First-principles data

- CdIn2SeTe3 (P1, triclinic), neutral V_In (site 1 of 2), 35-atom simulation cell, with respect to the elemental phases: PET-OMat-S (machine-learned potential) energy of formation 2.82 eV